First-principles data

| formula | space group | method | result |
|---|---|---|---|
| CaFeTiP3O12 | R3c, rhombohedral | HSE06 hybrid DFT | unit cell volume (hexagonal axes) 1379 Å³; number of formula units Z 6 |
| Ga3Ba2Si | P6/mmm, hexagonal | PET-OMat-S (machine-learned potential) | volume of the conventional unit cell (Z = 2) 340.7 Å³; volume per atom 28.40 Å³ |